First-principles data

Within HSE, a film, in (001) orientation, of Ca2PtAs2 (slab thickness of about 10 Å, indexed in the ordered cell, As atoms nearest the surface replaced with P) is found to have an electronic density of states near the Fermi level (within about 0.2 eV) of 0.407 states/eV per atom.
Within OFR2, tetragonal BaAgCuAs2 (I-4m2, tetragonal) (at the lattice parameters of BaMgCuAs2) is found to have an electronic density of states near the Fermi level (within about 0.2 eV) of 0.530 states/eV per atom.